- AuCsSiH6 (P1): DFT-r2SCAN electron mass (at 14° from [10−1]) 0.45 m_e, electron mass (at 2° from the normal to the ac plane) 1.0 m_e, electron mass (at 8° from [101]) 2.0 m_e
- InAgGeS4 (I-4): r2SCAN+rVV10 electron mass (in the ab plane) 0.25 m_e, electron mass (along c) 0.33 m_e
- Cr2Na2SiS6 (C2/m): DFT-r2SCAN electron mass (along a) 1.0 m_e, electron mass (along b) 2.9 m_e, electron mass (normal to the ab plane) 15 m_e
- C14H9BrN4O (C2/m): r2SCAN+rVV10 electron mass (along c) 0.88 m_e, electron mass (along b) 3.8 m_e